First-principles data

GaSb doped to 10^19.56 cm⁻³ with zinc, grown at 550 °C in 10^−1 bar of hydrogen with the anion chemical potential a fraction 0.75 of the way from the anion-poor to the anion-rich limit, and subsequently annealed at 400 °C by our DFT code (r2SCAN) (remark: in holes, at the solubility limit) → log₁₀(doping limit/cm⁻³) 20.72
As-doped MoTe2 (10^15.8 cm⁻³) grown at 800 °C with an anion share of 0.4 by VASP (PBEsol with hybrid band edges) (remark: in holes, at the solubility limit) → log₁₀(doping limit/cm⁻³) 17.83
as-grown Si:Al (Al concentration 10^19 cm⁻³, growth at 1100 °C) by our DFT code (r2SCAN) (remark: in holes, at the solubility limit) → log₁₀(doping limit/cm⁻³) 19.75
ZnTe, doped with 10^19.23 cm⁻³ P, grown at 1000 °C with anion share 0.23 by our DFT code (r2SCAN) (remark: in holes, at the solubility limit) → log₁₀(doping limit/cm⁻³) 20.42
As-doped MoSe2 (10^17.5 cm⁻³) grown at 1025 °C with an anion share of 0.35 by our DFT code (r2SCAN) (remark: in holes, at the solubility limit) → log₁₀(doping limit/cm⁻³) 19.77
Si with 39% Ge, doped with 10^19.33 cm⁻³ Ga, grown at 880 °C by VASP (PBEsol with hybrid band edges) (remark: in holes, at the solubility limit) → log₁₀(doping limit/cm⁻³) 20.05